DFT results

[r2SCAN] Be3SiO5 (Cmc21): total magnetic moment per formula unit = 0.00 μB
[r2SCAN] Fe6RhSi (P4/mmm): total magnetic moment per formula unit = 16.99 μB
[PBE] intermetallic PdFe (Pm-3m, no. 221) (remark: not the ground state): total magnetic moment per formula unit = 3.4 μB
[PBE] Y2Fe17B3 (yttrium iron boride) (R-3m, no. 166) (remark: another spin order may be lower): total magnetic moment per formula unit = 34.43 μB
[LDA] Ru3Co2Ni (P4/mmm) (remark: another spin order may be lower): total magnetic moment per formula unit = 3.10 μB
[HSE06] Rb2MnI4 (I4/mmm): total magnetic moment per formula unit = 0.00 μB
[vdW-DF3-opt2] AsTeI (P63mc, no. 186): total magnetic moment per formula unit = 0.00 μB
[HSE06] ZnSb2Te (R3m, no. 160): total magnetic moment per formula unit = 0.00 μB
[r2SCAN] inverse Heusler Fe2CoAl: total magnetic moment per formula unit = 6.2 μB
[r2SCAN+U] Cu2CoO4 (Fd-3m): total magnetic moment per formula unit = 0.99 μB
[PBE] intermetallic Ti5Ga3 (P63/mcm, no. 193): total magnetic moment per formula unit = 0.00 μB
[r2SCAN+rVV10] intermetallic NbPt2 (Immm, no. 71): total magnetic moment per formula unit = 0.00 μB
[r2SCAN] BaVO2H (P4/mmm, no. 123): total magnetic moment per formula unit = 0.00 μB
[PBE] Lu3GeN (Pm-3m, no. 221): total magnetic moment per formula unit = 0.00 μB
[r2SCAN] Na2Cu3O4 (sodium copper oxide) (C2/m, no. 12): total magnetic moment per formula unit = 0.00 μB
[HSE06] PrNiB2 (praseodymium nickel boride) (Amm2, no. 38) (remark: not the ground state): total magnetic moment per formula unit = 2.41 μB